We ran r2SCAN+U on Cs2F12Ni3Pd (space group R-3m, rhombohedral) and found that its Curie Weiss temperature is -52 K.
When CoRuSi (space group P4/nmm, tetragonal) is calculated with r²SCAN, the formation energy is -0.33 eV/atom.